At the PBEsol level, Fe replacing Si in davemaoite (calcium metasilicate) (Pm-3m, #221) (1 out of 8) (remark: doubtful: the cell isn't fully relaxed) shows a net spin moment of the cell of 2 μB and a largest spin moment on one atom of 1.519 μB. At the LDA level, the neutral H interstitial in KICl2 (potassium dichloroiodate) (R-3m, #166) (28 atoms per supercell) shows a net spin moment of the cell of 1 μB and a largest spin moment on one atom of 0.606 μB. According to BEEF-vdW, a neutral vacancy on the Cl sublattice (site 2 of 2) in CaInCl3 (Cmcm, #63) (30 atoms per supercell) has a net spin moment of the cell of 0.999 μB and a largest spin moment on one atom of 0.099 μB. At the r2SCAN level, Ag substituting for Bi in Ba2BiTaO6 (R-3) (1 in 4) (remark: doubtful: the moment doesn't fit the electron count, so bands are partly filled on this k-mesh) shows a net spin moment of the cell of 1.407 μB and a largest spin moment on one atom of 0.472 μB. At the r2SCAN+rVV10 level, Bi substituting for S (site 1 of 5) in a sheet of TiSn4S5Se5 (1 in 10) (remark: doubtful) shows a net spin moment of the cell of 0.333 μB and a largest spin moment on one atom of 0.244 μB. At the optB88-vdW level, Co replacing Zr in ZrTe5 (zirconium pentatelluride) (Cmcm, #63) (1 out of 6) (remark: doubtful: the moment doesn't fit the electron count, so bands are partly filled on this k-mesh) shows a net spin moment of the cell of 3.5 μB and a largest spin moment on one atom of 1.997 μB. At the rVV10 level, Fe replacing Os in OsClBr3 (Cc, #9) (1 out of 6) shows a net spin moment of the cell of 16 μB and a largest spin moment on one atom of 3.631 μB. At the HSE06 level, a neutral vacancy on the Cs sublattice in Cs2KTiF6 (Fm-3m, #225) (30 atoms per supercell) shows a net spin moment of the cell of 2 μB and a largest spin moment on one atom of 0.672 μB. At the vdW-DF level, a neutral vacancy on the O sublattice (next to 2 Ta) in Pb2FeTaO6 (lead iron tantalate) (Amm2, #38) (30 atoms per supercell) (remark: not the ground state; doubtful: the moment doesn't fit the electron count, so bands are partly filled on this k-mesh) shows a net spin moment of the cell of 12.39 μB and a largest spin moment on one atom of 3.729 μB. At the PBEsol level, F replacing O (site 1 of 2) in NaCoNi2O6 (C2/m, #12) (1 out of 30) shows a net spin moment of the cell of 1 μB and a largest spin moment on one atom of 0.373 μB. According to r2SCAN, a neutral Ga-on-Sb antisite (site 1 of 5) in Ga3Al3AsSb5 (P3m1) (36-atom cell) (remark: doubtful: the moment doesn't fit the electron count, so bands are partly filled on this k-mesh) has a net spin moment of the cell of 0.875 μB and a largest spin moment on one atom of 0.100 μB. At the r2SCAN level, Be replacing Bi in Bi2Ge3O9 (P63/m, #176) (1 out of 4) (remark: doubtful) shows a net spin moment of the cell of 0.513 μB and a largest spin moment on one atom of 0.036 μB.